Calculated properties

We ran r²SCAN, from the optical spectrum on Li₄MgZn₁₂Al₁₂ (space group I4̄3m) and found that its intraband plasma frequency is 4.04 eV. We ran r²SCAN, from the optical spectrum on SrZn₃Al₂ (space group P6/mmm) and found that its intraband plasma frequency is 5.34 eV. We ran r²SCAN, from the optical spectrum on AgPd₂Al₅O₁₀H₂ (space group R3̄m) and found that its intraband plasma frequency is 2.65 eV. When Zr5Ga4 (space group P63/mcm) (wavelength: 1550, thickness: 10) is calculated with PBEsol, from the optical spectrum, the intraband plasma frequency is 2.73 eV. When Sc₃Sb₂Se (space group C2/m) is calculated with r²SCAN, from the optical spectrum, the intraband plasma frequency is 3.69 eV. When VRu₂Rh₈Ir (space group Pmm2) is calculated with r²SCAN, from the optical spectrum, the intraband plasma frequency is 4.50 eV. We ran r²SCAN+rVV10, from the optical spectrum on TlPr₄Te₃ (space group I4/mmm) and found that its intraband plasma frequency is 3.00 eV. When TiTa₂Mo (space group F4̄3m) is calculated with r²SCAN+rVV10, from the optical spectrum, the intraband plasma frequency is 7.71 eV. When NbWO₂Cl₄ (space group Cm) is calculated with r²SCAN, from the optical spectrum, the intraband plasma frequency is 2.68 eV. When Bi₇Ga₂O₁₁ (space group Cc) is calculated with r²SCAN, from the optical spectrum, the intraband plasma frequency is 2.33 eV. We ran r²SCAN, from the optical spectrum on DyMg₇ (space group I4/mmm) and found that its intraband plasma frequency is 5.38 eV. We ran r²SCAN, from the optical spectrum on Pr₃ZrSb₅ (space group P6₃/mcm) and found that its intraband plasma frequency is 3.30 eV. When BaZr₂N₃ (space group P3̄m1) is calculated with r²SCAN, from the optical spectrum, the intraband plasma frequency is 4.21 eV.